Computed values

r2SCAN gives Ca2NiPdZn (Imm2) a λ_e-ph of 0.24, a percentage of the electron-phonon coupling constant λ from the three lowest branches of 36 %, a T_c of 0.00 K, a T_c^aniso of 0.00 K, a phonon-enhanced Sommerfeld coefficient of 6.8 mJ/(K² mol of formula units) and a density of states at the Fermi level for both spins of 0.47 per eV per atom.
r2SCAN predicts that FePt5Cu2 (I4/mmm) has a width of the hyperbolic region of 0.00 eV and an average interband ε₂ between 800 and 2500 nm of 68.
PBEsol gives ScTiGe (P4/nmm) a compression modulus of 106 GPa.
DD-RSH-CAM with spin-orbit coupling predicts that CdSnF6 (R-3) has a computed bandgap energy of 10.3 eV.
HSE06 with r2SCAN's spin-orbit shift predicts that the BiOI/GaGeTe vdW heterojunction has a computed band gap E_g of GaGeTe of 1.58 eV and a computed band gap E_g of BiOI of 2.01 eV.
r2SCAN predicts that Ru2FeGa (Fm-3m) has a NN Ru–Fe separation of 2.58 Å and a NN Ru–Ga separation of 2.58 Å.
HSE06 gives vanadium dioxyfluoride (P1) a computed smallest direct gap of 3.12 eV.
r2SCAN gives Ca4MnNb3N8 (R-3m) a NN Nb–N separation of 2.15 Å, a NN Mn–N separation of 2.23 Å and a NN Ca–N separation of 2.39 Å.
HISS predicts that a (0 0 1)-oriented CsGaSe2 surface (C2/c) (d_slab = 11.3 Å) has a computed minimum direct energy gap of 3.658 eV.
r2SCAN predicts that Y2MnAg (P4/mmm) has a plasma frequency ω_p of 4.35 eV, a root mean square (RMS) electron velocity on the Fermi surface of 4.66 ×10⁵ m/s, a ρ_0λ product of 13.5 ×10⁻¹⁶ Ω m², a minimum plasma energy ħω_p of 4.28 eV, a largest principal value of ω_p of 4.47 eV and a best-axis ρλ of 11.9 ×10⁻¹⁶ Ω m².
r2SCAN+rVV10 gives Ba2PuS6 (P42/nmc) an occupied S 3p band center relative to the valence band maximum of -2.44 eV.
r2SCAN+rVV10 predicts that Sr6N2Te3 (R-3c) has a specific heat at constant volume at 298 K of 0.276 J/(g K).